First-principles data

At the DFT-r2SCAN level, PbGaNbO5 (C2/c) shows an energy above hull of 24 meV/atom, a cohesive energy of 5.55 eV/atom, a density of 6.73 g/cm³ and a formation energy with spin-orbit coupling of -2.224 eV/atom. At the DFT-r2SCAN level, Sr4Mg3Zn (P4/mmm) shows a wavelength (dip in reflectance) of 700 nm and a reflectance (dip in reflectance) of 56 %. At the DFT-HSE06 level, IrK2CsO4 (I4/mmm) shows a calculated band gap of 1.64 eV. At the DFT-r2SCAN level, Al2Zn3Se6 (R3) shows an elastic constant (C11) of 78.0 GPa, an elastic constant (C12) of 30.2 GPa, an elastic constant (C13) of 23.7 GPa, an elastic constant (C33) of 107 GPa, an elastic constant (C44) of 23.3 GPa and an elastic constant (C14) of 0.1 GPa. According to DFT-r2SCAN, Zn3Ni2Zr2 (C2/m) has a resistivity times mean free path along worst axis of 25.8 ×10⁻¹⁶ Ω m². At the DFT-HSE06 level, chromium(II) chloride (P21/c) shows a calculated band gap of 3.53 eV. According to DFT-r2SCAN, Sc2Mg3Al3 (P-6m2) has a colour CIELAB (L*) of 82, a colour CIELAB (a*) of -1, a colour CIELAB (b*) of 5 and a colour CIELAB (C*) of 5. At the DFT-r2SCAN level, Hf2Cr4Al3C3 (C2/c) shows a log moment slope with log volume of 3.22 and a hydrostatic bulk modulus of 152 GPa. According to DFT-r2SCAN, Zr5Ge3 (P63/mcm) has a resistivity times mean free path along worst axis of 31.5 ×10⁻¹⁶ Ω m². At the DFT-HSE06 level, TaWO6 (Fm-3m) shows a sizes of the largest moments within atomic spheres (O) of 0.19 μB. According to DFT-r2SCAN, Tl3BS3 (P21/m) has an energy above hull of 0.0 meV/atom, a cohesive energy of 3.56 eV/atom, a density of 6.57 g/cm³ and a formation energy with spin-orbit coupling of -0.462 eV/atom. According to DFT-r2SCAN, Sn5La4Si2 (P2/m) has an electrons per atom (filled shells, Sn 5p) of 2.6, a band centre from the Fermi level (filled shells, Sn 5p) of -2.55 eV, an electrons per atom (filled shells, Si 3p) of 2.8 and a band centre from the Fermi level (filled shells, Si 3p) of -3.18 eV. At the DFT-HSE06 level, a C antisite on the S site in Al2CS (P-4m2) shows a transition level above valence band (0/-1) of 0.46 eV and a transition level below conduction band (0/-1) of 0.73 eV. According to r2SCAN+rVV10, ScTl3S3 (P21/m) has a mean Bader basin volume (Tl) of 31.1 Å³, a mean Bader basin volume (Sc) of 10.2 Å³ and a mean Bader basin volume (S) of 26.4 Å³. According to r2SCAN+SOC, holes in MgSb4Te7 (P-3m1) (remark: The undoped crystal's own electrons and holes change the coefficient by 10 μV/K or more up to 10¹⁸ per cm³ at 300 K, up to 10¹⁹ at 600 K and up to 10²⁰ at 900 K, and the second set's often at heavier doping and lower temperature too. Those values, of which some even have their sign reversed, hang on the gap, and on giving electrons and holes the same relaxation time. r2SCAN can close a real gap. HSE06 gives these bands a gap of 0.12 eV) has a Seebeck coefficient at 300 K (doping 1e+18 per cm³) of 78 μV/K. At the DFT-r2SCAN level, Sn2CuBa (Cmcm) shows a states at the Fermi level of 0.31 per eV per atom. According to r2SCAN+rVV10 shifted to the HSE06 gap, Nb3SIBr6 (P3m1) has a refractive index at 589 nm (across c) of 2.42 and a refractive index at 589 nm (along c) of 3.69. At the DFT-r2SCAN level, CoYGe (Pnma) shows a rms displacement at 298 K (Y, a) of 0.072 Å, a rms displacement at 298 K (Y, b) of 0.073 Å, a rms displacement at 298 K (Y, c) of 0.075 Å, a rms displacement at 298 K (Co, a) of 0.086 Å, a rms displacement at 298 K (Co, b) of 0.076 Å and a rms displacement at 298 K (Co, c) of 0.079 Å. At the r2SCAN+U level, ULiRb2Cl6 (Fm-3m) shows an electron density of states mass of 3.7 m_e, an effective density of conduction states at 300 K of 1.8e+20 per cm³, a distance to the next conduction band of its spin of 0.00 eV, a distance to the conduction bottom of the other spin of 0.05 eV, a hole density of states mass of 20 m_e and an effective density of valence states at 300 K of 2.2e+21 per cm³. At the DFT-r2SCAN level, ZnAuZr4 (P4/mmm) shows a unscreened plasma energy of free electrons of 3.44 eV, a least unscreened plasma energy over polarisations of 2.96 eV, a lowest plasmon of 15.09 eV, a sunlight absorbed by an opaque piece of 41 %, a daylight through a 10 nm film of 18 % and a width of hyperbolic range of 0.00 eV. At the DFT-r2SCAN level, Sn3In (P-6m2) shows a colour CIELAB (L*) of 95, a colour CIELAB (a*) of 1, a colour CIELAB (b*) of 0.00 and a colour CIELAB (C*) of 1. According to DFT-r2SCAN, AgPd4W (Pmmm) has a states at the Fermi level of 0.50 per eV per atom. According to DFT-r2SCAN, Ni3CaGeO8 (R-3m) has a net moment of 0.00 μB/atom. At the r2SCAN+rVV10 level, PuScKCl6 (P-31c) shows a site moments (Sc) of 0.20 μB and a site moments (Pu) of 5.25 μB.